Calculated properties

orthorhombic Hf2P2TeSe (space group Imm2) was studied in BEEF-vdW, where its incompressibility equals 102 GPa. Ba4ZnIn3 (space group P4/mmm) was studied in DFT (r2SCAN), where its incompressibility equals 24 GPa.